Simulation summary

Formula, Symmetry, Functional, Result
B1 potassium chloride, -, AM05, cell volume V 255.4 Å³; number of formula units Z 4; volume per atom 31.93 Å³
Ca2RhAl3, R-3m, r2SCAN+SOC, cell volume V (hexagonal axes) 352.5 Å³; number of formula units Z 3